Calculated properties

Within r2SCAN with HSE06's shift, melt-quenched amorphous silicon zirconium boron oxide (Zr/(Si+Zr+B) = 0.16, B/(Si+Zr+B) = 0.1) (remark: a learned potential made the glass) is found to have a calculated Tauc optical gap of 6.096 eV and a refractive index (633 nm) of 1.562.

Within r2SCAN with HSE06's shift, melt-quenched amorphous aluminum hafnium oxide (Hf/(Al+Hf) = 0.28) (remark: a learned potential made the glass) is found to have a calculated Tauc optical gap of 5.774 eV and a refractive index (633 nm) of 1.823.

Within r2SCAN with HSE06's shift, melt-quenched amorphous SiMgON (31.7 at.% Si, 8.9 at.% Mg, 33.2 at.% O and 26.1 at.% N) (remark: a learned potential made the glass) is found to have a calculated Tauc optical gap of 5.171 eV and a refractive index (633 nm) of 1.764.

Within r2SCAN with HSE06's shift, melt-quenched amorphous hafnium silicon lanthanum oxide (Si/(Hf+Si+La) = 0.21, La/(Hf+Si+La) = 0.11) (remark: a learned potential made the glass) is found to have a calculated Tauc optical gap of 5.592 eV and a refractive index (633 nm) of 1.961.

melt-quenched amorphous hafnium aluminum yttrium oxide (Al/(Hf+Al+Y) = 0.25, Y/(Hf+Al+Y) = 0.11) was studied in r2SCAN with HSE06's shift (remark: a learned potential made the glass), where its calculated Tauc optical gap equals 5.586 eV and its refractive index (633 nm) equals 1.995.

melt-quenched amorphous zinc tin tungsten oxide (Sn/(Zn+Sn+W) = 0.37, W/(Zn+Sn+W) = 0.16) was studied in r2SCAN with HSE06's shift (remark: a learned potential made the glass), where its calculated Tauc optical gap equals 3.297 eV and its refractive index (633 nm) equals 2.049.

amorphous Ge24Ga12Se64 was studied in r2SCAN with HSE06's shift (remark: a learned potential made the glass; this method failed a lab check: Tauc gap, between like materials), where its calculated Tauc optical gap equals 1.440 eV.

Within r2SCAN with HSE06's shift, melt-quenched amorphous hafnium zirconium yttrium oxide (Zr/(Hf+Zr+Y) = 0.13, Y/(Hf+Zr+Y) = 0.07) (remark: a learned potential made the glass) is found to have a calculated Tauc optical gap of 5.403 eV and a refractive index (633 nm) of 2.092.

amorphous In59Ge22W19 oxide was studied in r2SCAN with HSE06's shift (remark: a learned potential made the glass), where its calculated Tauc optical gap equals 3.476 eV and its refractive index (633 nm) equals 1.997.

melt-quenched amorphous SiZrON (33.6 at.% Si, 5.5 at.% Zr, 26.8 at.% O and 34.1 at.% N) was studied in r2SCAN with HSE06's shift (remark: a learned potential made the glass), where its calculated Tauc optical gap equals 3.82 eV and its refractive index (633 nm) equals 1.924.

Within r2SCAN with HSE06's shift, melt-quenched amorphous titanium hafnium niobium oxide (Hf/(Ti+Hf+Nb) = 0.38, Nb/(Ti+Hf+Nb) = 0.09) (remark: a learned potential made the glass) is found to have a calculated Tauc optical gap of 4.123 eV and a refractive index (633 nm) of 2.275.

Within r2SCAN with HSE06's shift, melt-quenched amorphous titanium niobium hafnium oxide (Nb/(Ti+Nb+Hf) = 0.19, Hf/(Ti+Nb+Hf) = 0.12) (remark: a learned potential made the glass) is found to have a calculated Tauc optical gap of 4.09 eV and a refractive index (633 nm) of 2.334.

melt-quenched amorphous AlSiON (27.9 at.% Al, 13.1 at.% Si, 40.7 at.% O and 18.3 at.% N) was studied in r2SCAN with HSE06's shift (remark: a learned potential made the glass), where its calculated Tauc optical gap equals 4.863 eV and its refractive index (633 nm) equals 1.775.

melt-quenched amorphous Si–Sb–Se (22 at.% Si, 40 at.% Sb and 38 at.% Se) was studied in r2SCAN with HSE06's shift (remark: a learned potential made the glass; this method failed a lab check: Tauc gap, between like materials), where its calculated Tauc optical gap equals 0.766 eV.

amorphous In49Zn22Sn17W12 oxide was studied in r2SCAN with HSE06's shift (remark: a learned potential made the glass), where its calculated Tauc optical gap equals 2.951 eV and its refractive index (633 nm) equals 2.096.

Within r2SCAN with HSE06's shift, melt-quenched amorphous Ge–Sb–Te–Se (48 at.% Ge, 14 at.% Sb, 11 at.% Te and 27 at.% Se) (remark: a learned potential made the glass; this method failed a lab check: Tauc gap, between like materials) is found to have a calculated Tauc optical gap of 0.435 eV.

melt-quenched amorphous hafnium tantalum aluminum oxide (Ta/(Hf+Ta+Al) = 0.17, Al/(Hf+Ta+Al) = 0.06) was studied in r2SCAN with HSE06's shift (remark: a learned potential made the glass), where its calculated Tauc optical gap equals 4.97 eV and its refractive index (633 nm) equals 2.101.

Within r2SCAN with HSE06's shift, melt-quenched amorphous zirconium bismuth titanium oxide (Bi/(Zr+Bi+Ti) = 0.39, Ti/(Zr+Bi+Ti) = 0.11) (remark: a learned potential made the glass) is found to have a calculated Tauc optical gap of 3.72 eV and a refractive index (633 nm) of 2.308.

melt-quenched amorphous silicon aluminum strontium boron oxide (Al/(Si+Al+Sr+B) = 0.24, Sr/(Si+Al+Sr+B) = 0.11, B/(Si+Al+Sr+B) = 0.07) was studied in r2SCAN with HSE06's shift (remark: a learned potential made the glass), where its calculated Tauc optical gap equals 6.881 eV and its refractive index (633 nm) equals 1.529.

Within r2SCAN with HSE06's shift, melt-quenched amorphous Ge–As–Se–S (48 at.% Ge, 20 at.% As, 12 at.% Se and 20 at.% S) (remark: a learned potential made the glass; this method failed a lab check: Tauc gap, between like materials) is found to have a calculated Tauc optical gap of 0.644 eV.

melt-quenched amorphous hafnium aluminum silicon oxide (Al/(Hf+Al+Si) = 0.34, Si/(Hf+Al+Si) = 0.28) was studied in r2SCAN with HSE06's shift (remark: a learned potential made the glass), where its calculated Tauc optical gap equals 5.992 eV and its refractive index (633 nm) equals 1.779.

melt-quenched amorphous silicon barium titanium oxide (Ba/(Si+Ba+Ti) = 0.33, Ti/(Si+Ba+Ti) = 0.17) was studied in r2SCAN with HSE06's shift (remark: a learned potential made the glass), where its calculated Tauc optical gap equals 4.436 eV and its refractive index (633 nm) equals 1.737.

melt-quenched amorphous SiAlMgBON (25.2 at.% Si, 4.8 at.% Al, 3.7 at.% Mg, 2.9 at.% B, 59 at.% O and 4.4 at.% N) was studied in r2SCAN with HSE06's shift (remark: a learned potential made the glass), where its calculated Tauc optical gap equals 6.534 eV and its refractive index (633 nm) equals 1.541.

Within r2SCAN with HSE06's shift, amorphous Al64Ti16Hf13La7 oxide (remark: a learned potential made the glass) is found to have a calculated Tauc optical gap of 4.432 eV and a refractive index (633 nm) of 1.909.